Simulation summary

At the r2SCAN level, Co3Ir [#38] shows a unit cell volume (24 atoms) of 282.7 Å³.
At the r2SCAN+U level, MgNb2V2O8 [#5] shows a unit cell volume of 333.6 Å³ and a number of formula units Z of 2.
According to PBEsol, Na2O [#62] has a unit cell volume (12 atoms) of 158.3 Å³.
At the PET-MAD-S 1.6 (machine-learned potential) level, CsYTeSe [#160] shows a unit cell volume (hexagonal axes, 12 atoms) of 432.2 Å³.
According to PBEsol, MnSn4TeSe4 [I4/m] has a unit cell volume (20 atoms) of 517.1 Å³.
At the r2SCAN+rVV10 level, HfRhCo4 [#216] shows a unit cell volume of 303.0 Å³ and a number of formula units Z of 4.
According to PBE, ordered CoGe0.625Si0.375 [#146] has a unit cell volume (hexagonal axes) of 568.7 Å³ and a number of atoms in the cell of 48.
At the r2SCAN level, AgRhPt2Al4 [#99] shows a unit cell volume of 116.3 Å³ and a number of formula units Z of 1.
According to r2SCAN, Cu4Re3O13 [#111] has a unit cell volume of 567.0 Å³ and a number of atoms in the cell of 20.
At the PET-OMAD-S (machine-learned potential) level, KBrCl2 [#166] shows a unit cell volume (hexagonal axes) of 473.3 Å³, a number of atoms in the cell of 12 and a volume per atom of 39.45 Å³.
According to r2SCAN, CaMnSb2 [P4/nmm] has a unit cell volume (Z = 2) of 209.4 Å³.
At the r2SCAN+rVV10 level, K2LiSnCl5 [#36] shows a unit cell volume of 982.8 Å³ and a number of atoms in the cell of 36.
At the vdW-DF2 level, SnB2O3F2 [#157] shows a unit cell volume (8 atoms) of 88.22 Å³.
According to PBEsol, MgNiO3 [Pnma] has a unit cell volume (20 atoms) of 175.9 Å³.
At the SG4 level, ZrMo2C [#65] shows a unit cell volume (Z = 2) of 116.9 Å³.
At the AM05 level, wurtzite-derived Zn2PN3 shows a unit cell volume of 249.4 Å³ and a number of formula units Z of 4.
According to r2SCAN, YbBe2Si2 [#129] has a unit cell volume (Z = 2) of 141.5 Å³.
According to TPSS, ScAuGe [P63mc] has a unit cell volume (Z = 2) of 111.8 Å³.
According to r2SCAN, K2RuCl4F2 [C2/m] has a unit cell volume of 403.7 Å³, a number of formula units Z of 2 and a volume per atom of 22.43 Å³.
At the r2SCAN level, Ti4Cr2Ge5 [#72] shows a unit cell volume of 665.7 Å³ and a number of formula units Z of 4.
According to r2SCAN+U, Ba2ScUO6 [#225] has a unit cell volume of 617.2 Å³ and a number of formula units Z of 4.
At the r2SCAN+U level, Li2FeTeO6 [#1] shows a unit cell volume (Z = 1) of 97.20 Å³.
At the r2SCAN level, Y3Sc2AlN6 [#12] shows a unit cell volume (Z = 2) of 300.7 Å³.
At the SevenNet-0 (machine-learned potential) level, Zn2Hg2SeTe3 [#6] shows a unit cell volume of 252.5 Å³, a number of formula units Z of 1 and a volume per atom of 31.56 Å³.
At the r2SCAN level, NbZn2 [#194] shows a unit cell volume of 176.9 Å³ and a number of atoms in the cell of 12.
At the rev-vdW-DF2 level, Ge2Te3 [#166] shows a unit cell volume (hexagonal axes) of 409.1 Å³ and a number of formula units Z of 3.
According to vdW-DF2, RbHg2AlTe4 [#23] has a unit cell volume (Z = 2) of 664.6 Å³ and a volume per atom of 41.53 Å³.
At the PBEsol level, ScHfPtZn [P4mm] shows a unit cell volume (Z = 1) of 70.17 Å³.
At the MS1 level, TaNiCu4 [F-43m] shows a unit cell volume (24 atoms) of 290.2 Å³.
At the r2SCAN level, V2Rh5Pt [Amm2] shows a unit cell volume (16 atoms) of 217.6 Å³.
According to PBEsol, MgCdZnSe3 [#8] has a unit cell volume (12 atoms) of 305.2 Å³ and a volume per atom of 25.43 Å³.
According to r2SCAN, VSn2 [#181] (remark: doubtful) has a unit cell volume of 177.3 Å³ and a number of atoms in the cell of 9.